Calculated properties

Within DFT (r2SCAN), intermetallic ZrScFePd [I4/mmm, no. 139] is found to have a cell volume V (Z = 4) of 274.2 Å³.
Cd2Zn3STe4 [R3m] was studied in PET-OMAD-S (machine-learned potential), where its cell volume V (hexagonal axes) equals 856.8 Å³ and its number of formula units Z equals 3.
orthorhombic silicon disulfide [Ibam, no. 72] was studied in DFT-LDA (remark: doubtful: it relaxed to a cell whose proportions differ from the given one's by over 8%), where its cell volume V (Z = 4) equals 270.4 Å³.
Within PET-MAD-S 1.6 (machine-learned potential), ZrTi<sub>2</sub>SnS<sub>8</sub> (zirconium titanium tin sulfide) [C2/m, no. 12] is found to have a cell volume V (Z = 2) of 526.0 Å³ and a volume per atom of 21.92 Å³.
Bi2O2S [Pnnm] was studied in optB86b-vdW, where its cell volume V equals 177.7 Å³ and its number of atoms in the cell equals 10.
Within DFT (r2SCAN), rubidium niobate [P6<sub>3</sub>/mmc, no. 194] is found to have a cell volume V (20 atoms) of 297.8 Å³.
Ga<sub>4</sub>SiS<sub>4</sub> [I-4, no. 82] was studied in hybrid DFT (HSE06), where its cell volume V equals 401.0 Å³ and its number of atoms in the cell equals 18.
Pb7In16SnO40 [Fmm2] was studied in DFT (r2SCAN), where its cell volume V equals 3807 Å³, its number of atoms in the cell equals 256 and its volume per atom equals 14.87 Å³.
Within hybrid DFT (HSE06), CsK<sub>2</sub>F<sub>3</sub> (cesium potassium fluoride) [P-3m1, no. 164] is found to have a cell volume V of 132.0 Å³, a number of atoms in the cell of 6 and a volume per atom of 22.00 Å³.
TaTiGe<sub>2</sub> (tantalum titanium germanide) [P2/m, no. 10] was studied in optB88-vdW, where its cell volume V (Z = 1) equals 67.12 Å³.
Li<sub>2</sub>MoO<sub>6</sub>Te [P2<sub>1</sub>/c, no. 14] was studied in PBE+D3, where its cell volume V equals 483.6 Å³ and its number of formula units Z equals 4.
BN [P-6m2] was studied in r²SCAN+rVV10, where its cell volume V (4 atoms) equals 34.97 Å³.